At the GFN1-xTB (tight binding) level, NiAs-type aluminum arsenide (+2% biaxial strain in (0001), no Poisson relaxation) (remark: doubtful: it relaxed to a cell whose proportions differ from the given one's by over 8%) shows an E_strained − E_unstrained of 7.327 meV/atom and a half-trace of the in-plane stress tensor (compression negative) of 3.383 GPa. At the GGA-PBEsol level, lithium fluoride (Fm-3m, cubic) (biaxially strained by +1.6% in the (110) plane) shows an E_strained − E_unstrained of 1.391 meV/atom and a half-trace of the in-plane stress tensor (compression negative) of 2.571 GPa. According to MACE-MPA-0 (machine-learned potential), FePd8Cu2 (C2/m, monoclinic) (biaxially strained by -2% in the (001) plane) has an E_strained − E_unstrained of 9.155 meV/atom and a half-trace of the in-plane stress tensor (compression negative) of -5.114 GPa. According to GFN1-xTB (tight binding), Ga2Al3P5 (Cm, monoclinic) ([100] axis strained by +1.5%, remaining dimensions unchanged) has an E_strained − E_unstrained of 2.012 meV/atom and a uniaxial stress (tension positive) of 1.944 GPa. According to GGA-PBEsol, MgZn4Se2Te3 (I-4m2, tetragonal) ([001] axis strained by +2.4%, remaining dimensions unchanged) has an E_strained − E_unstrained of 2.972 meV/atom and a uniaxial stress (tension positive) of 1.605 GPa. According to TM, K2NiF4-type barium orthostannate (biaxially strained by -0.8% in the (001) plane) has an E_strained − E_unstrained of 1.631 meV/atom and a half-trace of the in-plane stress tensor (compression negative) of -1.698 GPa. At the MACE-MPA-0+D3(BJ) (machine-learned potential) level, In3Ga4P6As (R3m, rhombohedral) (biaxially strained by -3% in the (0001) plane) shows an E_strained − E_unstrained of 20.06 meV/atom and a half-trace of the in-plane stress tensor (compression negative) of -4.812 GPa. According to GGA-PBEsol, Ga4CO4 (I-4, tetragonal) (uniaxial strain ε = +0.5% along [110]) has an E_strained − E_unstrained of 0.114 meV/atom and a uniaxial stress (tension positive) of 0.575 GPa. At the r²SCAN+D3(BJ)-ATM level, Si2CN4 (Aea2) (+1.5% shear strain between [001] and [100]) shows an E_strained − E_unstrained of 0.820 meV/atom and a τ of 1.337 GPa. At the revTPSS level, MgCdS2 (R3m, rhombohedral) ([0001] axis strained by +1%, remaining dimensions unchanged) shows an E_strained − E_unstrained of 0.587 meV/atom and a uniaxial stress (tension positive) of 0.899 GPa. According to DFT-LDA, barium hexafluorosilicate (R-3m, rhombohedral) ([0001] axis strained by +3%, remaining dimensions unchanged) has an E_strained − E_unstrained of 5.099 meV/atom and a uniaxial stress (tension positive) of 4.258 GPa. According to r²SCAN, Pd3Au3In2 (Pmmm, orthorhombic) ([001] axis strained by -1.5%, remaining dimensions unchanged) has an E_strained − E_unstrained of 2.277 meV/atom and a uniaxial stress (tension positive) of -2.791 GPa.